Calculated properties

compound	space group	theory	unit-cell volume (Z = 1) [Å³]
LiCa2PO	P4/mmm	r2SCAN	86.33